Simulation summary

With r2SCAN with HSE06's shift, we obtain for a-Hf17.3Zr12.6Al4.1O66 (remark: a learned potential made the glass) a calculated optical band gap E_g from the Tauc plot of 5.313 eV and a n at 633 nm of 2.110.
With r²SCAN, we obtain for antiperovskite Co3SnC in Pm-3m a plasma energy of 2.60 eV, a √⟨v_F²⟩ of 3.00 ×10⁵ m/s, a ρ_0λ product of 23.0 ×10⁻¹⁶ Ω m² and a degree of spin polarization of the current of 7 %.
Calculations on a vacancy on the F sublattice in tetragonal BaAgSeF in P4/nmm with r2SCAN with HSE06 band edges yield a donor level (+/0) above E_v of 2.04 eV and a donor level (+/0) below E_c of 0.23 eV.
Calculations on cubic Mg2Rh6C in Fm-3m with r²SCAN yield a L* value of 81, an a* of 5, a b* of 4 and a chroma C* of 6.
Calculations on hexagonal Zr5Ga3O in P63/mcm with r²SCAN yield a free-carrier plasma energy without interband screening of 2.42 eV, a lowest principal unscreened plasma frequency of 2.13 eV, a position of the lowest plasmon resonance of 16.26 eV, a total solar absorptance of an opaque surface of 48 %, a T_lum (film thickness 10 nm) of 25 % and a hyperbolic bandwidth of 0.00 eV.
Calculations on monoclinic Ca3Pd4Si2 in C2/m with r²SCAN yield a mean atomic volume of 20.6 A^3/atom.
Calculations on the TiW (100) [bcc (100)]/tetragonal BaTiO3 (100) interface with r2SCAN+rVV10 yield a minimum distance across the interface d_min of 1.91 angstrom and an interfacial dipole shift of -0.52 eV.
Calculations on tetragonal RhCuGe in P4/nmm with r²SCAN yield a zz component of the Ge electric-field-gradient tensor in its principal axis system of -0.18 ×10²¹ V/m², an EFG asymmetry parameter η at the Ge site of 0.00, a magnitude of C_Q(Ge) of 0.874 MHz and a highest zero-field quadrupole resonance frequency of the Ge nuclei of 0.146 MHz.
With r²SCAN, we obtain for rhombohedral Sc2CuZn16 in R3m a L* value of 79, an a* of 1, a b* of -4 and a chroma C* of 4.
Calculations on trigonal PbAs2O6 in P-31m with r2SCAN shifted to the HSE06 gap yield an ordinary refractive index at 589 nm of 2.03 and a real part of the refractive index for E ∥ c at 589 nm of 2.06. In the lab, PbAs2O6 (P-31m) shows a refractive index of 2.2 (mean index, visible light) and a refractive index of 2.2 (at 589 nm).
With r²SCAN, we obtain for monoclinic CaRhSi in P21/c a free-carrier plasma energy without interband screening of 2.53 eV, a lowest principal unscreened plasma frequency of 1.79 eV, a position of the lowest plasmon resonance of 14.55 eV, a −ε_1/ε_2 at 633 nm of 0.04, a total solar absorptance of an opaque surface of 47 % and a T_lum (film thickness 10 nm) of 32 %.
Calculations on triclinic C8H18N2O12Se2V2 in P-1 with r2SCAN+U+rVV10 yield an elastic constant C24 of 0.0 GPa, an elastic constant C25 of 2.8 GPa, an elastic constant C26 of -3.1 GPa, an elastic constant C34 of -2.3 GPa, an elastic constant C35 of 5.3 GPa and an elastic constant C36 of -0.2 GPa.